Calculated properties

Co4In3Ge (Pmmm) was studied in PBEsol+SOC, where its magnetic moment equals 0.2 Bohr magnetons per atom.
Within RPBE, VAu2 (Cmcm) (remark: in its own antiferromagnetic order) is found to have a magnetic moment of 0.0 Bohr magnetons per atom.
Within r2SCAN+rVV10, La3SbAs (Pnma) is found to have a magnetic moment of 0.0 Bohr magnetons per atom.
Within LDA, Mn3Pt (P-4m2) is found to have a magnetic moment of 0.0 Bohr magnetons per atom.
KTlUBr6 (P-31c) was studied in r2SCAN+U, where its magnetic moment equals 0.2 Bohr magnetons per atom.
Within HSE06, Ga5As3P2 (Imm2) is found to have a magnetic moment of 0.0 Bohr magnetons per atom.
Ti4Mn3Pt (Pmmm) was studied in r2SCAN, where its magnetic moment equals 0.1 Bohr magnetons per atom.
Within r2SCAN+U, K4NaPu3O12 (C2/m) is found to have a magnetic moment of 0.1 Bohr magnetons per atom.